At the rVV10 level, Cl incorporated on the S sublattice (Cl_S) (site 2 of 2) in trigonal In₅GaSe₄S₂ [P3m1, #156] (sublattice concentration 1/6) shows an energy of substitution of 0.52 eV.